First-principles data

Formula  Space group  Functional  Remark  Result
IrSr<sub>3</sub>O<sub>5</sub>  C2/c, monoclinic  DFT-r2SCAN  the magnetic order is undecided  maximum on-site magnetic moment 0.47 Bohr magnetons; μ<sub>0M</sub> 0.03 T; lowest energy among non-FM spin configurations, referenced to FM 0.0 meV per magnetic atom
Cr<sub>3</sub>Se<sub>8</sub>  R-3, rhombohedral  DFT-r2SCAN  -  maximum on-site magnetic moment 2.84 Bohr magnetons; μ<sub>0M</sub> 0.41 T; magnitude of the spin polarisation of the Fermi-level density of states 13 %; lowest energy among non-FM spin configurations, referenced to FM 35 meV per magnetic atom
GaZn<sub>3</sub>Ni<sub>8</sub>Co<sub>4</sub>  P4/mmm, tetragonal  DFT-r2SCAN  -  maximum on-site magnetic moment 2.09 Bohr magnetons; μ<sub>0M</sub> 0.00 T; magnitude of the spin polarisation of the Fermi-level density of states 0.00 %; lowest energy among non-FM spin configurations, referenced to FM -13 meV per magnetic atom
La2FeCrO6  P21/c  r²SCAN+U  -  maximum on-site magnetic moment 3.97 Bohr magnetons; μ<sub>0M</sub> 0.19 T; lowest energy among non-FM spin configurations, referenced to FM -24 meV per magnetic atom
HfNi5  F-43m  DFT-r2SCAN  -  maximum on-site magnetic moment 0.64 Bohr magnetons; μ<sub>0M</sub> 0.24 T; magnitude of the spin polarisation of the Fermi-level density of states 59 %; lowest energy among non-FM spin configurations, referenced to FM 51 meV per magnetic atom
TiZrSb  I4/mmm, tetragonal  DFT-r2SCAN  -  maximum on-site magnetic moment 0.55 Bohr magnetons; μ<sub>0M</sub> 0.00 T; magnitude of the spin polarisation of the Fermi-level density of states 0.00 %; lowest energy among non-FM spin configurations, referenced to FM -10 meV per magnetic atom
Ti<sub>2</sub>Zr  P6/mmm, hexagonal  DFT-r2SCAN  -  maximum on-site magnetic moment 0.78 Bohr magnetons; μ<sub>0M</sub> 0.00 T; magnitude of the spin polarisation of the Fermi-level density of states 0.00 %; lowest energy among non-FM spin configurations, referenced to FM -17 meV per magnetic atom
Ti3O5  C2/c  DFT-HSE06  -  maximum on-site magnetic moment 0.69 Bohr magnetons; μ<sub>0M</sub> 0.00 T; lowest energy among non-FM spin configurations, referenced to FM -6 meV per magnetic atom